{"compound": "RuTiBiO6", "space_group": "#149", "system": "temperature: 300", "method": "PBEsol", "proportion of heat-carrying phonon scattering caused by 4-phonon interactions at room temperature (Peierls-Boltzmann equation, DFT-PBEsol) [%]": 11.8, "thermal-conductivity-weighted median phonon mean free path Λ50 at room temperature (Boltzmann transport, PBEsol) [nm]": 21.1}